Simulation summary

Within DFT-r2SCAN, Ba3Pd4Ge4 (#71) is found to have an ωp of 3.34 eV, a r.m.s. Fermi speed of 4.52 ×10⁵ m/s, a ρλ of 21.0 ×10⁻¹⁶ Ω m², a lowest Drude plasma frequency of 2.50 eV, a largest intraband plasma frequency of 4.03 eV and a ρλ product along the best axis of 14.8 ×10⁻¹⁶ Ω m².

Within DFT-r2SCAN, Sr2Rh4BiAs3 (#115) is found to have an ωp of 3.66 eV, a r.m.s. Fermi speed of 4.45 ×10⁵ m/s, a ρλ of 17.0 ×10⁻¹⁶ Ω m², a lowest Drude plasma frequency of 2.74 eV, a largest intraband plasma frequency of 4.04 eV and a ρλ product along the best axis of 13.5 ×10⁻¹⁶ Ω m².

Within DFT-r2SCAN, Sc2Au2Sn (#127) is found to have an ωp of 4.09 eV, a r.m.s. Fermi speed of 6.25 ×10⁵ m/s, a ρλ of 18.8 ×10⁻¹⁶ Ω m², a lowest Drude plasma frequency of 2.71 eV, a largest intraband plasma frequency of 5.96 eV and a ρλ product along the best axis of 8.80 ×10⁻¹⁶ Ω m².

Within DFT-r2SCAN, Nb2V2C3 (C2/m) is found to have an ωp of 4.19 eV, a r.m.s. Fermi speed of 3.95 ×10⁵ m/s, a ρλ of 11.8 ×10⁻¹⁶ Ω m², a lowest Drude plasma frequency of 3.62 eV, a largest intraband plasma frequency of 4.49 eV and a ρλ product along the best axis of 10.6 ×10⁻¹⁶ Ω m².